Calculated properties

Sc2Pt2In3Al (space group Cm) by r2SCAN -> ε<sub>2</sub> at 3 eV excluding the intraband (Drude) term 14, ε<sub>2</sub> at 5 eV excluding the intraband (Drude) term 9.1
Mn<sub>6</sub>NiGaN<sub>2</sub> (space group Fm-3m) by r2SCAN -> ε<sub>2</sub> at 3 eV excluding the intraband (Drude) term 13, ε<sub>2</sub> at 5 eV excluding the intraband (Drude) term 9.0
Ba3CaTe2O9 (space group P-3m1) by r2SCAN -> ε<sub>2</sub> at 0.5 eV excluding the intraband (Drude) term 9.2, ε<sub>2</sub> at 0.75 eV excluding the intraband (Drude) term 6.9, ε<sub>2</sub> at 1 eV excluding the intraband (Drude) term 6.9, ε<sub>2</sub> at 1.25 eV excluding the intraband (Drude) term 6.6, ε<sub>2</sub> at 1.5 eV excluding the intraband (Drude) term 4.5, ε<sub>2</sub> at 2 eV excluding the intraband (Drude) term 1.3
Au<sub>7</sub>Ga<sub>2</sub> (space group P-62m) by r2SCAN -> ε<sub>2</sub> at 0.5 eV excluding the intraband (Drude) term 121, ε<sub>2</sub> at 0.75 eV excluding the intraband (Drude) term 51, ε<sub>2</sub> at 1 eV excluding the intraband (Drude) term 38, ε<sub>2</sub> at 1.25 eV excluding the intraband (Drude) term 33, ε<sub>2</sub> at 1.5 eV excluding the intraband (Drude) term 27, ε<sub>2</sub> at 2 eV excluding the intraband (Drude) term 17